Simulation summary

According to r2SCAN meta-GGA, ScCuPb in F-43m (remark: without LO-TO splitting) has a highest zone-center phonon of 212 cm⁻¹.
At the r²SCAN + spin-orbit coupling level, rock-salt TlBr in Fm-3m shows a valence spin splitting of 0.00 meV, a valence spin splitting coefficient α of 0.00 eV Å, a conduction spin splitting of 0.00 meV and a conduction spin splitting coefficient α of 0.00 eV Å.